Computed values

1. monoclinic Mo3SeCl7 [Cm, monoclinic]: r2SCAN+U+rVV10 mh* along b 20 m0, hole eff. mass (3° from c) 39 m0
2. monoclinic Na5InS4 [P21/m, monoclinic]: r2SCAN hole effective mass at 3° from the a* axis 0.47 m0, hole eff. mass (3° from c) 2.7 m0, mh* along b 2.9 m0
3. AcCu2GaS4 [I222]: r2SCAN mh* along b 0.38 m0, mh* along c 0.66 m0, hole effective mass along a 0.75 m0
4. triclinic BaLa4Co5O15 [P-1, triclinic]: r2SCAN+U hole effective mass at 35° from the a* axis 0.46 m0, m*h (21° off [110]) 1.6 m0, hole eff. mass (18° from c) 2.1 m0
5. monoclinic C16H12N6O2 [P21/c, monoclinic]: r2SCAN+rVV10 m*h (2° off [101]) 3.0 m0, m*h (11° off [10−1]) 9.8 m0
6. triclinic C10H8N2Se [P-1, triclinic]: r2SCAN+rVV10 hole effective mass at 17° from the b axis 2.2 m0, valence-band hole effective mass at an angle of 25° to a 5.2 m0, effective mass of holes at 4° to the ab-plane normal 27 m0
7. monoclinic Cr(SO4)F [C2/c, monoclinic]: r2SCAN+U valence-band hole effective mass at an angle of 5° to a 3.9 m0, mh* along b 4.0 m0, effective mass of holes at 5° to the ab-plane normal 20 m0
8. Ba2YScTe5 [Cmc21]: r2SCAN+rVV10 mh* along b 0.23 m0, mh* along c 0.88 m0, hole effective mass along a 0.94 m0
9. Na2SnAs2Se6 [P-3]: r2SCAN+rVV10 hole eff. mass (ab plane) 1.1 m0, mh* along c 2.1 m0
10. Cu5PS4Cl2 [Amm2]: r2SCAN hole effective mass along a 1.8 m0, mh* along c 1.9 m0, mh* along b 2.9 m0
11. trigonal CsAgMoCl6 [P312, trigonal]: r2SCAN+U+rVV10 hole eff. mass (ab plane) 5.3 m0, mh* along c 13 m0
12. YTaPt2Sn2 [Pmn21]: r2SCAN hole effective mass along a 0.44 m0, mh* along c 0.94 m0, mh* along b 14 m0